| Compound | Space group | Functional | Result |
|---|---|---|---|
| intermetallic MnCo₅Ga₂ | R3̄m | DFT (r2SCAN) | net magnetic moment 10.18 μB/formula unit |
| intermetallic OsGa₂ | Fddd | hybrid DFT (HSE06) | net moment per formula unit 0.00 μB |